Computed values

Ca4BiNTe (Cmcm), at 300 K by r²SCAN+rVV10 → lattice thermal conductivity κ$_L$ 3.4 W m-1 K-1, κ$_{lat}$ without phonon-isotope scattering 3.4 W m-1 K-1, κ$_L$ at 100 nm grain size 2.1 W m-1 K-1, lattice thermal diffusivity 2.3 mm²/s, volumetric heat capacity at constant volume 1.46 MJ/(m³ K), C$_v$-weighted anharmonic phonon linewidth as % of frequency 2.2
orthorhombic BaCuIn$_4$ (Cmcm, orthorhombic) by DFT (r2SCAN) → plasma frequency ω$_p$ 4.64 eV, √⟨v_F²⟩ 7.99 ×10⁵ m/s, interconnect figure of merit ρλ 19.6 ×10⁻¹⁶ Ω m², smallest principal plasma frequency 4.20 eV, plasma frequency along the direction where it is highest 5.08 eV, resistivity × MFP along the best axis 17.2 ×10⁻¹⁶ Ω m²
tetragonal HoBi$_2$O$_4$I (P4/mmm, tetragonal) by DFT (r2SCAN) (remark: 4f levels left out) → energy above the ground-state hull 0.0 meV atom⁻¹, D$_{calc}$ 8.75 g/cm^3, formation energy per atom including spin-orbit coupling -2.018 eV atom⁻¹
orthorhombic Zr$_2$WRu$_3$Si$_3$ (Amm2, orthorhombic), +3% biaxial strain in the (001) plane by MACE-MPA-0 (machine-learned potential) → mean atomic volume 15.7 Å3/atom
Ca2PN3 (Cmce) by DD-RSH-CAM → calculated E$_g$^dir − E$_g$ (DD-RSH-CAM) 0.04 eV
hexagonal W$_2$Si$_3$As$_3$SeS$_3$ (P$\bar{6}$, hexagonal) by r²SCAN+D4 → D$_{calc}$ 5.45 g/cm^3, energy relative to competing phases 32 meV atom⁻¹
monoclinic Tl$_3$CeBr$_2$Cl$_6$ (P2/m, monoclinic) by r²SCAN+rVV10 shifted to the HSE06 gap → long-wavelength refractive index 2.17, optical dielectric constant 4.69, index of refraction at 589 nm 2.27, long-wavelength Δn 0.370, birefringence Δn at 589 nm 0.440, direct absorption edge (α = 1 μm⁻¹) 1.21 eV
orthorhombic BaLa$_{14}$Y (Amm2, orthorhombic) by DFT (r2SCAN) → formation enthalpy 0.04 eV atom⁻¹
monoclinic Hf$_2$(AsO$_4$)$_2$(SO$_4$) (Cc, monoclinic) by hybrid DFT (HSE06) → calculated energy band gap 6.87 eV
rhombohedral Mg$_4$AuGa (R$\bar{3}$m, rhombohedral) by DFT (r2SCAN) → electric field gradient V$_{zz}$ at Ga 1.86 ×10²¹ V/m², η of the EFG at Ga 0.00, Ga quadrupolar coupling constant C$_Q$ (absolute value) 7.70 MHz, frequency of the uppermost Ga NQR line 3.85 MHz
triclinic C$_7$H$_{17}$NO$_7$S (P$\bar{1}$, triclinic) by r²SCAN+rVV10 → nitrogen 2p occupation number per atom 3.6, occupied N 2p band center relative to the valence band maximum -6.94 eV, sulfur 3p occupation number per atom 1.4, occupied S 3p band center relative to the valence band maximum -5.95 eV
CoSrKH6 (F-43m, no. 216), Ba_K defect by r²SCAN with HSE06 band edges → transition level ε(0/+1) measured from the VBM 4.17 eV, transition level ε(0/+1) measured down from the CBM 0.20 eV
triclinic C$_{16}$H$_{10}$FNOS (P$\bar{1}$, triclinic) by r²SCAN+rVV10 → nitrogen 2p occupation number per atom 3.5, occupied N 2p band center relative to the valence band maximum -3.16 eV, sulfur 3p occupation number per atom 3.7, occupied S 3p band center relative to the valence band maximum -3.68 eV, fluorine 2p occupation number per atom 5.3, occupied F 2p band center relative to the valence band maximum -5.79 eV
hafnon (HfSiO$_4$), N$_{O}$–v$_{O}$ center by DFT (r2SCAN) → metastable transition level ε(+3/+4) measured from the VBM -0.36 eV, metastable transition level ε(0/+1) measured from the VBM 3.00 eV, metastable transition level ε(−1/0) measured from the VBM 2.74 eV, metastable transition level ε(−2/−1) measured from the VBM 5.98 eV, metastable transition level ε(−3/−2) measured from the VBM 5.76 eV
HgAlSF (P3m1) by DD-RSH-CAM → calculated energy band gap 2.11 eV
orthorhombic Na$_2$CoS$_2$ (Ibam, orthorhombic) by rMS-RPBEl → electronic DOS in a window of about ±0.2 eV centered on the Fermi energy 0.502 states/eV per atom, spin polarisation in the vicinity of the Fermi level -99.29 %, largest single-site spin moment (m$_{max}$) 2.259 μB
tetragonal La$_2$Pd$_4$AuAs$_3$ (P$\bar{4}$m2, tetragonal) by DFT (r2SCAN) → DOS(E$_F$) (with SOC) 0.46 per eV per atom
orthorhombic Ni$_3$Au$_5$ (Cmmm, orthorhombic) by DFT (r2SCAN) → mean atomic volume 15.0 Å3/atom
monoclinic Ag$_2$PbSe$_3$ (Cc, monoclinic) by hybrid DFT (HSE06) → calculated energy band gap 0.00 eV
orthorhombic CsNa$_2$Cl$_3$ (Immm, orthorhombic) by r²SCAN+rVV10 shifted to the HSE06 gap → long-wavelength refractive index 1.58, optical dielectric constant 2.49, index of refraction at 589 nm 1.59, long-wavelength Δn 0.005, birefringence Δn at 589 nm 0.005, constringence 49
orthorhombic Ca$_2$CuIn$_3$ (Pmm2, orthorhombic) by DFT (r2SCAN) → interband part of Im ε(ω) at a photon energy of 0.5 eV 24, interband part of Im ε(ω) at a photon energy of 0.75 eV 21, interband part of Im ε(ω) at a photon energy of 1 eV 13, interband part of Im ε(ω) at a photon energy of 1.25 eV 12, interband part of Im ε(ω) at a photon energy of 1.5 eV 23, interband part of Im ε(ω) at a photon energy of 2 eV 19
NaCr2PaO8 (I-4m2) by hybrid DFT (HSE06) → calculated lowest direct bandgap 2.42 eV, calculated electronic band gap E$_g$ with SOC included 2.40 eV
monoclinic Cs$_6$AuCl$_5$ (C2/m, monoclinic) by r²SCAN+rVV10 → mean atomic volume 42.1 Å3/atom
rhombohedral MnRh$_4$Ga$_3$ (R$\bar{3}$m, rhombohedral) by DFT (r2SCAN) → formation enthalpy -0.74 eV atom⁻¹